First-principles data

Calculations on double perovskite MgLa<sub>2</sub>GeO<sub>6</sub> with MS-PBEl yield a unit-cell volume (hexagonal axes) of 358.1 Å³ and a number of atoms in the cell of 30.
With r2SCAN+rVV10, we obtain for C7H5NOS in P-1 a volume of the unit cell of 627.0 Å³ and a number of formula units Z of 4.
Calculations on NaHF<sub>2</sub> (sodium bifluoride) in P6<sub>3</sub>/mmc with optB86b-vdW yield a unit cell volume (Z = 2) of 112.8 Å³.
Calculations on RePt<sub>2</sub> in P-3m1 with DFT-LDA yield a volume of the conventional unit cell (Z = 1) of 43.59 Å³.
With PET-MAD-S 1.6 (machine-learned potential), we obtain for KNaAl<sub>2</sub>Po<sub>3</sub>Te in C2 a cell volume of 527.8 Å³ and a number of atoms in the cell of 16.
Calculations on rock-salt SrS in Fm-3m with DFT-LDA yield a conventional cell volume (Z = 4) of 205.6 Å³.
Calculations on ThIr2Si2 in I4/mmm with DFT (r2SCAN) yield a volume of the unit cell (10 atoms) of 171.4 Å³.
With DFT (PBEsol), we obtain for RbOsF<sub>6</sub> in R-3 a cell volume (hexagonal axes, 24 atoms) of 397.8 Å³.
With PET-OMat-S (machine-learned potential), we obtain for Zr4Al2CN in P-3m1 a unit cell volume of 135.9 Å³ and a number of atoms in the cell of 8.
With r2SCAN+rVV10, we obtain for In6Br5Cl in Immm a cell volume (24 atoms) of 711.4 Å³ and a volume per atom of 29.64 Å³.
Calculations on Mg<sub>2</sub>ZnCdSn<sub>2</sub>O<sub>8</sub> in Imm2 with DFT (r2SCAN) yield a cell volume V of 338.6 Å³ and a number of formula units Z of 2.
With MACE-MPA-0 (machine-learned potential), we obtain for W2NiPt in I4/mmm a cell volume (Z = 8) of 465.6 Å³.
Calculations on TiTaNbCo<sub>9</sub> in P4mm with MACE-MPA-0 (machine-learned potential) yield a volume of the conventional unit cell (Z = 1) of 144.2 Å³.
With HSE12s, we obtain for Ti<sub>4</sub>Cr in I4/m a unit cell volume of 161.0 Å³, a number of atoms in the cell of 10 and a volume per atom of 16.10 Å³.
With optB86b-vdW, we obtain for TlGe<sub>3</sub>TeI<sub>5</sub> in Pm a unit cell volume of 357.6 Å³ and a number of formula units Z of 1.
Calculations on Sc<sub>4</sub>GaC<sub>2</sub>Pb in P-6m2 with BEEF-vdW yield a cell volume of 146.7 Å³ and a number of formula units Z of 1.
Calculations on Mg2ZnCdTi2O8 in Imm2 with DFT (PBEsol) yield a cell volume V of 313.1 Å³ and a number of atoms in the cell of 28.
Calculations on Ti (titanium) in Fm-3m with EAM (force field) yield a unit cell volume (4 atoms) of 71.39 Å³ and a volume per atom of 17.85 Å³.
Calculations on TlLuTe<sub>2</sub> in R-3m with DFT (r2SCAN) yield a volume of the unit cell (hexagonal axes, Z = 3) of 405.7 Å³.
Calculations on AgMgBi in C2/m with DFT (r2SCAN) yield a unit-cell volume of 299.8 Å³ and a number of formula units Z of 4.
With PET-OMAD-S (machine-learned potential), we obtain for Ca<sub>2</sub>AgAuAs<sub>2</sub> in Amm2 a volume of the unit cell of 1042 Å³ and a number of formula units Z of 8.
With DFT (r2SCAN), we obtain for Ti<sub>2</sub>Ta<sub>3</sub>B<sub>6</sub> in Cmmm a cell volume V of 227.5 Å³ and a number of formula units Z of 2.
Calculations on CaMg<sub>5</sub>As<sub>4</sub> in P-3m1 with PET-OMAD-S (machine-learned potential) yield a volume of the conventional unit cell of 219.3 Å³ and a number of atoms in the cell of 10.
With DFT (r2SCAN), we obtain for InSbSe<sub>2</sub> in P4/mmm a cell volume V of 103.7 Å³ and a number of atoms in the cell of 4.